Calculated properties

| formula | symmetry | system | method | cleavage energy [J/m2] |
|---|---|---|---|---|
| monoclinic HfSn$_{2}$S$_{6}$ | C2/m | 2D form, 2 layers | r²SCAN+D3(BJ) | 0.31 |
| monoclinic ZrVTe$_{4}$ | P2/m | 2D form, 2 layers | r²SCAN+D3(BJ) | 0.45 |